DFT results

r2SCAN+rVV10 predicts that AlF3 (0001) [R-3c]/BaSiO3 (001) [P212121] has a work of separation (WoS) of 0.93 J m-2, a smallest cross-interface atomic separation of 1.73 Å and an interface dipole (ID) of 2.34 eV.